BiNbTa<sub>4</sub> in Amm2
functional: DFT-PBEsol
cell volume: 222.8 Å³
number of formula units Z: 2

WV<sub>2</sub>B<sub>6</sub> in P6/mmm
functional: DFT-PBEsol
volume of the unit cell: 72.62 Å³
number of atoms in the cell: 9
volume per atom: 8.069 Å³

NbFeSb in F-43m
functional: vdW-DF2
unit cell volume (12 atoms): 227.5 Å³

Zn<sub>3</sub>CdS<sub>2</sub>Te<sub>2</sub> in Cmm2
functional: SevenNet-0 (machine-learned potential)
unit cell volume: 419.0 Å³
number of formula units Z: 2

C<sub>10</sub>H<sub>6</sub>Cl<sub>2</sub>AuI<sub>4</sub>N<sub>2</sub> in P-1
functional: HSE06+D3(BJ)
cell volume: 433.7 Å³
number of formula units Z: 1

CoMnSrP<sub>2</sub> in I-4m2
functional: PET-OMat-S (machine-learned potential)
unit cell volume (10 atoms): 168.5 Å³

Mo<sub>2</sub>W<sub>2</sub>TiTa in I4/mmm
functional: EAM (force field)
unit cell volume (24 atoms): 393.9 Å³

Ga<sub>2</sub>Ag in I4/mmm
functional: DFT-PBEsol
unit cell volume (Z = 2): 102.4 Å³